Calculated properties

Calculations on Bi2TaO5F (space group Cm, no. 8) with HSE06 yield a cell volume V of 251.1 Å³, a number of formula units Z of 2 and a volume per atom of 13.95 Å³.
Calculations on Ca4SbB3O10 (space group Cm, no. 8) with PBE+D3 yield a conventional cell volume (36 atoms) of 469.6 Å³.
With PET-OMat-S+D3(BJ) (machine-learned potential), we obtain for In2Te5 (indium telluride) (space group I4/m, no. 87) a volume of the conventional unit cell of 469.1 Å³, a number of atoms in the cell of 14 and a volume per atom of 33.50 Å³.
Calculations on K2Hg2PSb (space group P-6m2) with PBE yield a unit-cell volume of 199.7 Å³, a number of atoms in the cell of 6 and a volume per atom of 33.29 Å³.
Calculations on In2AlP3 (indium aluminum phosphide) (space group Cm, no. 8) with PBEsol yield a cell volume V of 566.6 Å³ and a number of atoms in the cell of 24.
Calculations on BaSiSe3 (space group C2/m, no. 12) with PET-OMAD-S (machine-learned potential) yield a unit cell volume of 557.1 Å³ and a number of formula units Z of 4.
With PET-OMat-S (machine-learned potential), we obtain for K2TaCl6 (space group I4/mmm) a cell volume V (18 atoms) of 517.7 Å³.
With SevenNet-0 (machine-learned potential), we obtain for Ba4Zn2AsP3 (space group P1, no. 1) a volume of the unit cell of 632.2 Å³ and a number of atoms in the cell of 20.
Calculations on Nb3Ge2 (space group P4/mbm) with r²SCAN yield a cell volume (Z = 2) of 167.3 Å³.
With r²SCAN, we obtain for TcRh4Ga5 (space group C2/m) a cell volume (Z = 2) of 271.4 Å³ and a volume per atom of 13.57 Å³.
With r²SCAN+rVV10, we obtain for Al2GeTe (space group I-42d, no. 122) a unit cell volume (16 atoms) of 424.1 Å³.
Calculations on SrCoCu2O4 (strontium cobalt copper oxide) (space group P4/mmm, no. 123) with r²SCAN (remark: doubtful) yield a unit-cell volume (Z = 1) of 106.4 Å³.
Calculations on intermetallic BaSn5 (space group P6/mmm, no. 191) with PBEsol yield a unit cell volume (Z = 1) of 173.8 Å³ and a volume per atom of 28.96 Å³.
Calculations on YSc2Al2N5 (space group R3m) with MACE-MPA-0 (machine-learned potential) yield a unit cell volume (hexagonal axes, 30 atoms) of 327.7 Å³.
With r²SCANh, we obtain for Mg3P2 (magnesium phosphide) (space group Pn-3m, no. 224) a conventional cell volume of 214.3 Å³ and a number of atoms in the cell of 10.
With HISS+SOC, we obtain for Ge5S4Se (space group R-3m, no. 166) a unit cell volume (hexagonal axes) of 606.5 Å³ and a number of atoms in the cell of 30.